Calculated properties

When AlGa₂LuO₆ (space group #148) is calculated with LDA, the unit cell volume (hexagonal axes, Z = 3) is 315.3 Å³.
When Sn₃Se₂Te (space group #11) is calculated with MACE-MPA-0 (machine-learned potential), the volume of the conventional unit cell (Z = 2) is 351.1 Å³ and the volume per atom is 29.26 Å³.
When Sn₅CoLi₂ (space group #5) is calculated with r²SCAN, the cell volume V is 757.1 Å³, the number of atoms in the cell is 32 and the volume per atom is 23.66 Å³.
We ran r²SCAN on Y2SSeH2 (space group P-3m1) and found that its cell volume V (Z = 1) is 95.65 Å³ and its volume per atom is 15.94 Å³.
We ran HSE on Zr₂Sc₂O₇ (space group #12) and found that its unit cell volume is 323.5 Å³ and its number of atoms in the cell is 22.
We ran PET-MAD-S 1.6 (machine-learned potential) on RbKCd2Cl4Br2 (space group I4/mmm) and found that its unit cell volume (20 atoms) is 595.2 Å³.
When Y₃Si₆N₁₁ (space group #100) is calculated with r²SCAN, the unit cell volume is 475.2 Å³ and the number of atoms in the cell is 40.
We ran HSE06+D3 on C₁₀H₁₀F₆BrN₂P (space group #12) and found that its unit cell volume (60 atoms) is 709.5 Å³.
We ran GGA-PBE on FeMnTi₂ (space group #123) and found that its unit cell volume (Z = 1) is 52.36 Å³.
When RbNa2MnS4 (space group I-42m) is calculated with r2SCAN+rVV10, the cell volume V is 410.2 Å³ and the number of atoms in the cell is 16.
When La2InGa2 (space group P4/mbm) is calculated with r²SCAN, the volume of the conventional unit cell is 264.8 Å³ and the number of formula units Z is 2.
When RuMo₅ (space group #123) is calculated with GGA-PBEsol, the unit cell volume is 90.36 Å³, the number of formula units Z is 1 and the volume per atom is 15.06 Å³.
We ran r²SCAN on UNiKS₄ (space group #11) and found that its unit cell volume (14 atoms) is 319.6 Å³.
We ran r2SCAN+rVV10 on InY₃Br₃ (space group #221) and found that its cell volume (Z = 1) is 205.0 Å³ and its volume per atom is 29.29 Å³.
When ordered HfGe₀.₅Si₀.₅O₄ (space group #47) is calculated with GGA-PBEsol, the unit cell volume (12 atoms) is 128.3 Å³ and the volume per atom is 10.69 Å³.
We ran HSE on Cu2ZnGeS4 (space group Fmm2) and found that its unit cell volume (32 atoms) is 600.1 Å³.